Computed values

SrLa$_{2}$Co$_{3}$O$_{9}$ (space group P-1) was studied in r2SCAN+U, where its energy of formation equals -2.34 eV per atom.